Computed values

| formula | space group | functional | remark | ΔH_mix relative to Sc3CoCu2 (Cmmm) and Sc3PtCu2 (Cmmm) [meV/atom] |
|---|---|---|---|---|
| monoclinic Cu4PtCoSc6 | C2/m, #12 | LDA | doubtful: it includes the strain energy of another functional's geometry | 5.117 |